[r2SCAN+rVV10] Ge₃₆As₂₀Se₄₄ glass (remark: a learned potential made the glass): mass density = 4.63 g cm⁻³
[r2SCAN meta-GGA] Mg₂LuS₃ (space group P-3m1, #164): ρ = 4.86 g cm⁻³, energy relative to the most stable decomposition products = 86 meV/atom, cohesive energy per atom = 4.51 eV per atom, total DOS at the Fermi energy = 0.19 per eV per atom
[r2SCAN+rVV10] GaAgTe₂ (space group I-42d, #122): ρ = 5.95 g cm⁻³, energy relative to the most stable decomposition products = -27 meV/atom, cohesive energy per atom = 3.09 eV per atom; vs observed: density = 6.05 g/cm³ (chalcopyrite, X-ray), cohesive energy = 2.81 eV per atom (mass spectrometry)
[HSE06 hybrid DFT] TiMg₂GeO₆ (space group C2/m, #12), 1/1 SL: ρ = 4.701 g cm⁻³, average nearest-neighbor distance ⟨d_NN⟩ = 1.937 Å, unit-cell parameter a = 9.354 Å, unit cell dimension b = 2.835 Å, c-axis lattice parameter = 7.071 Å, angle β between the conventional lattice vectors a and c = 93.04 °
[DFT (PBEsol)] Zr3Ta2C5 (space group R-3m): ρ = 9.68 g cm⁻³, energy relative to the most stable decomposition products = 6 meV/atom, total DOS at the Fermi energy = 0.27 per eV per atom
[r2SCAN+rVV10] Ge₃₅Si₂₆Se₃₉ glass (remark: a learned potential made the glass): mass density = 4.11 g cm⁻³
[r2SCAN meta-GGA] anticotunnite Li₂O: ρ = 2.19 g cm⁻³, energy relative to the most stable decomposition products = 89 meV/atom, cohesive energy per atom = 3.89 eV per atom; vs observed: Li2O (Fm-3m): cohesive energy = 3.99 eV per atom (atomization enthalpy at 298 K, from measured heats, thermochemical cycle); Li2O (cubic, Fm-3m): density = 2.02 g/cm³ (298 K)
[r2SCAN+rVV10] Ba4Bi3F4 (space group I4/mmm): ρ = 6.52 g cm⁻³, energy relative to the most stable decomposition products = 61 meV/atom, cohesive energy per atom = 4.50 eV per atom, total DOS at the Fermi energy = 0.26 per eV per atom